r2SCAN run on copper cadmium aluminum selenide (CuCdAlSe3) (No. 8) finished: calculated bandgap = 0.63 eV
HSE06 run on ordered PbSn0.5Ge0.5Te2 (No. 8) finished: calculated bandgap = 0.82 eV
HSE06 run on intermetallic MoPtCo (No. 11) finished: calculated bandgap = 0.00 eV
TM run on intermetallic HfRuIrGa (No. 216), at the lattice parameters of TiRuIrGa finished: calculated bandgap = 0.00 eV
HSE06 run on C13H9AgN4O3 (Cc) finished: calculated bandgap = 2.67 eV
HSEsol+SOC run on intermetallic TiMoRu3Ir3 (No. 99) finished: calculated bandgap = 0.00 eV
HSE06 run on intermetallic Ni4Cu5Sn3 (No. 156) finished: calculated bandgap = 0.00 eV
HSE06 run on chalcopyrite copper gallium sulfide finished: calculated bandgap = 2.18 eV; vs measured: band gap = 2.44 eV (chalcopyrite)
HSE06 run on rubidium chromium protactinium oxide (RbCr2PaO8) (No. 12) finished: calculated bandgap = 2.00 eV
r2SCAN run on ordered AgAlS0.5Se1.5 (No. 5), +3.6% [100] uniaxial strain, lateral dimensions fixed finished: calculated bandgap = 1.80 eV
HSE06 run on Sc3SnO (P4/mbm), (100) surface, 9.2 Å film finished: calculated bandgap = 0.00 eV
HSE06 run on C9H12N8 (No. 2) finished: calculated bandgap = 4.00 eV